DFT-HSE06 gives Ba6BiP3 (space group P21/m) an ε_inf of 7.24, a refractive index (RI) of 2.69, a double refraction of 0.096, a normal-incidence reflectance below the band gap of 0.210 and an optical polarizability of 64.7 Å³ per formula unit. DFT-r2SCAN predicts that As3 Ge2 P1 Zn2 (space group C2) has an ε_inf of 12.6, a lattice contribution to the permittivity ε_latt of 1.61, a refractive index (RI) of 3.55, a double refraction of 0.072, a normal-incidence reflectance below the band gap of 0.314 and an optical polarizability of 33.1 Å³ per formula unit. r²SCAN and r²SCAN+rVV10 gives silver trifluoromethanesulfonate (space group R-3) an ε_inf of 2.43, a lattice contribution to the permittivity ε_latt of 2.03, a refractive index (RI) of 1.56, a double refraction of 0.048, a normal-incidence reflectance below the band gap of 0.048 and an optical polarizability of 9.57 Å³ per formula unit. r²SCAN and r²SCAN+rVV10 gives As2 K4 Zn1 (space group R-3m) an ε_inf of 4.50, a lattice contribution to the permittivity ε_latt of 3.19, a refractive index (RI) of 2.12, a double refraction of 0.342, a normal-incidence reflectance below the band gap of 0.129 and an optical polarizability of 32.1 Å³ per formula unit. DFT-HSE06 gives Cr1 F6 Si1 (space group P-1) an ε_inf of 2.06, a refractive index (RI) of 1.43, a double refraction of 0.017, a normal-incidence reflectance below the band gap of 0.032 and an optical polarizability of 5.84 Å³ per formula unit. DFT-r2SCAN gives CuInAl4Se8 (space group C2) an ε_inf of 6.19, a lattice contribution to the permittivity ε_latt of 2.73, a refractive index (RI) of 2.49, a double refraction of 0.023, a normal-incidence reflectance below the band gap of 0.182 and an optical polarizability of 52.5 Å³ per formula unit. DFT-HSE06 gives B2 Ge1 O13 Sb4 Si1 (space group P1) an ε_inf of 2.38, a lowest zone-center optical phonon frequency of 23 cm-1 and a maximum zone-center phonon frequency with LO-TO splitting of 1432 cm-1. DFT-HSE06 gives Bi3 In1 S6 (space group Cmc2_1) an ε_inf of 10.6, a refractive index (RI) of 3.26, a double refraction of 0.095, a normal-incidence reflectance below the band gap of 0.281 and an optical polarizability of 45.9 Å³ per formula unit. r²SCAN and HSE06 predicts that B5 Cu1 O10 Tm1 (space group Ibam) has an ε_inf of 2.97, a lattice contribution to the permittivity ε_latt of 3.90, a refractive index (RI) of 1.72, a double refraction of 0.133, a normal-incidence reflectance below the band gap of 0.071 and an optical polarizability of 15.6 Å³ per formula unit. DFT-HSE06 gives Cr1 La1 Mn1 O8 Sr3 (space group Amm2) an ε_inf of 4.56, a refractive index (RI) of 2.13, a double refraction of 0.016, a normal-incidence reflectance below the band gap of 0.131 and an optical polarizability of 23.7 Å³ per formula unit. DFT-HSE06 gives Sr4Al6O12Te (space group I-43m) an ε_inf of 2.84, a refractive index (RI) of 1.68, a double refraction of 0.000, a normal-incidence reflectance below the band gap of 0.065 and an optical polarizability of 37.6 Å³ per formula unit. r²SCAN+U and HSE06 predicts that Ba2 Fe1 O6 Sc1 (space group Fm-3m) has an ε_inf of 6.32, a lattice contribution to the permittivity ε_latt of 37.5, a refractive index (RI) of 2.51, a double refraction of 0.000, a normal-incidence reflectance below the band gap of 0.186 and an optical polarizability of 19.6 Å³ per formula unit.